monoclinic Al$_{4}$P$_{2}$AsSb [Pm, monoclinic]; PET-OMat-S+D3(BJ) (machine-learned potential); unit-cell volume: 183.3 Å³; number of formula units Z: 1; volume per atom: 22.91 Å³